DFT results

Hf3MoAl2 in P-3m1 by DFT (PBEsol) (remark: without LO-TO splitting) → highest Γ-point phonon frequency 319 cm^-1
Mg3MnRh3 in R-3m by r2SCAN meta-GGA → Fermi-level DOS projected onto Mn 3d orbitals (per eV per Mn atom) 0.29, Fermi-level DOS projected onto Rh 4d orbitals (per eV per Rh atom) 0.48
Li5TaO5 in C2/m, lithium self-interstitial by r²SCAN with HSE06 band edges (remark: further charges may be stable) → (+1/0) donor level above the valence band 4.62 eV, (+1/0) donor level below the conduction band 0.75 eV
La2TiZnSb2O2 in P-4m2 by PBEsol+DMFT → max. long-lived d moment (PM state) 0.606 Bohr magnetons, max. d-shell μ_inst 1.763 Bohr magnetons, quasiparticle mass renormalisation 1.420
SrIr2As2 in P4/nmm, (112) surface by r2SCAN meta-GGA → specific surface energy 0.79 J/m²
RbBiCdTe3 in P21/m by r²SCAN+rVV10 → calculated energy gap 1.65 eV
BaRhIrGa2 in P4/nmm by r2SCAN meta-GGA → electric field gradient (EFG) V_zz at barium nuclei -2.20 ×10²¹ V/m², asymmetry parameter η of the Ba EFG tensor 0.00, Ba quadrupolar coupling constant C_Q (absolute value) 12.6 MHz, highest zero-field quadrupole resonance frequency of the Ba nuclei 6.28 MHz, electric field gradient (EFG) V_zz at rhodium nuclei 8.43 ×10²¹ V/m², asymmetry parameter η of the Rh EFG tensor 0.00
SrTiO3, Co migration by the interstitial mechanism, tetragonal, charge +3, unpaired electrons: 2 by RPA+ on HSE06's orbitals (remark: If the spin changes on the way, to 4 unpaired electrons, the barrier in HSE06 could be as low as 1.76 eV; this method missed its lab check) → energy barrier for migration in three dimensions 1.94 eV
Ba2ZnBi2 in Cmc21 by HSE06 hybrid DFT → calculated energy gap 0.29 eV
Mg2Sn2As3P in C2, vacant magnesium site by r²SCAN+rVV10 with HSE06 band edges → (+2/+1) double donor level above the valence band 0.26 eV, (+2/+1) double donor level below the conduction band 1.23 eV, (+1/0) donor level above the valence band 0.55 eV, (+1/0) donor level below the conduction band 0.94 eV, (0/-2) transition level above the valence band 0.69 eV, (0/-2) transition level below the conduction band 0.79 eV
pyrochlore Tm2V2O7 by r²SCAN+U and HSE06 → ε_s 123.0
C3H16F7N in P63 by r²SCAN+rVV10 → ΔE_hull 53 meV per atom, cohesive energy E_c 3.65 eV atom⁻¹, ρ 1.45 g/cm^3
Gd2W4O15(010) surface in P21/c, top layer a half-occupied layer of O, then O, O, W, O, a half-occupied layer of O and W, from the bulk band edges by r2SCAN meta-GGA → surface ionization energy 9.22 eV
RhIrPt14 in Amm2 by r2SCAN meta-GGA → ΔE_f 0.05 eV atom⁻¹
Ti7SiN8 in Fm-3m, neutral vacant titanium site, site 4a at 0 0 0, Ti-rich by r2SCAN meta-GGA → E_f (unrelaxed) 1.49 eV, change in total magnetic moment 0.0 Bohr magnetons
NiMnTeS in R3m by r²SCAN+rVV10 → absolute value of the spin moment μ_S at the Ni site (SOC included) 0.47 Bohr magnetons, absolute value of the spin moment μ_S at the Mn site (SOC included) 3.93 Bohr magnetons